- In2Zr3Te6 (C2/m): r²SCAN+rVV10 total spin moment 0.00 μB/formula unit
- AuCrTe2 (P-3m1): DFT (LDA) total spin moment 0.00 μB per formula unit
- Y2PbTe (R-3m): r²SCAN+rVV10 magnetic moment per formula unit 0.00 μB
- CsRb2Na3P2 (P3m1): LAK total magnetic moment 0.00 μB/formula unit
- BaCr2As2 (I4/mmm): DFT-r2SCAN total spin moment per formula unit 0.00 μB
- Ca2MoN3 (C2/m): DFT-PBE magnetic moment 0.00 μB/formula unit
- Re2Co4TlGa (R-3m): DFT-r2SCAN (remark: not the ground state) net magnetisation per formula unit 5.78 μB
- W3S7 (P2): r²SCAN+rVV10 magnetic moment 0.00 μB per formula unit
- Ti5AlGe2 (Cmcm): DFT-r2SCAN total magnetic moment 0.00 μB/formula unit
- Na2CrO2 (P21/m): DFT-r2SCAN net magnetisation per formula unit 0.44 μB
- La3SmCr4O12 (Pm): r²SCAN+U (remark: 4f moments left out) total magnetic moment 0.00 μB/formula unit
- Li6Ir2Zn (P-3m1): DFT-r2SCAN magnetic moment per formula unit 0.00 μB